Calculated properties

Sc5RuPt4 in P4/mmm, #123 by r2SCAN (remark: metallic, and in good metals electrons carry most of the heat) -> bulk modulus divided by modulus of rigidity 3.01, longitudinal wave speed cL 4.56 km s⁻¹, speed of sound (transverse waves) 2.19 km s⁻¹, vm 2.46 km s⁻¹, characteristic Debye temperature Θ 283 K, theoretical minimum κL 0.74 W m⁻¹ K⁻¹
tapiolite-(Mn) (MnTa2O6) by r2SCAN+U -> bulk modulus divided by modulus of rigidity 2.21, longitudinal wave speed cL 6.27 km s⁻¹, speed of sound (transverse waves) 3.33 km s⁻¹, vm 3.72 km s⁻¹, characteristic Debye temperature Θ 487 K, theoretical minimum κL 1.4 W m⁻¹ K⁻¹
YZnAsO in R-3m, #166 by r2SCAN -> bulk modulus divided by modulus of rigidity 1.81, longitudinal wave speed cL 5.40 km s⁻¹, speed of sound (transverse waves) 3.05 km s⁻¹, vm 3.39 km s⁻¹, characteristic Debye temperature Θ 390 K, theoretical minimum κL 0.95 W m⁻¹ K⁻¹
Fe2PdPt in P4/mmm, #123 by r2SCAN (remark: metallic, and in good metals electrons carry most of the heat) -> bulk modulus divided by modulus of rigidity 2.45, longitudinal wave speed cL 4.97 km s⁻¹, speed of sound (transverse waves) 2.55 km s⁻¹, vm 2.86 km s⁻¹, characteristic Debye temperature Θ 355 K, theoretical minimum κL 0.97 W m⁻¹ K⁻¹
Y3ZnAl3Sn2 in P-62m, #189 by r2SCAN (remark: metallic, and in good metals electrons carry most of the heat) -> bulk modulus divided by modulus of rigidity 1.68, longitudinal wave speed cL 5.02 km s⁻¹, speed of sound (transverse waves) 2.90 km s⁻¹, vm 3.21 km s⁻¹, characteristic Debye temperature Θ 341 K, theoretical minimum κL 0.76 W m⁻¹ K⁻¹
Sr5Rh2Zn5 in C2/m, #12 by r2SCAN (remark: metallic, and in good metals electrons carry most of the heat) -> bulk modulus divided by modulus of rigidity 1.94, longitudinal wave speed cL 3.29 km s⁻¹, speed of sound (transverse waves) 1.82 km s⁻¹, vm 2.03 km s⁻¹, characteristic Debye temperature Θ 201 K, theoretical minimum κL 0.43 W m⁻¹ K⁻¹
CaNi5Ge2 in Immm, #71 by r2SCAN (remark: metallic, and in good metals electrons carry most of the heat) -> bulk modulus divided by modulus of rigidity 2.15, longitudinal wave speed cL 5.50 km s⁻¹, speed of sound (transverse waves) 2.95 km s⁻¹, vm 3.29 km s⁻¹, characteristic Debye temperature Θ 408 K, theoretical minimum κL 1.1 W m⁻¹ K⁻¹
TaV2W2Si10 in I4/mmm, #139 by r2SCAN (remark: metallic, and in good metals electrons carry most of the heat) -> bulk modulus divided by modulus of rigidity 1.16, longitudinal wave speed cL 7.56 km s⁻¹, speed of sound (transverse waves) 4.78 km s⁻¹, vm 5.26 km s⁻¹, characteristic Debye temperature Θ 661 K, theoretical minimum κL 1.7 W m⁻¹ K⁻¹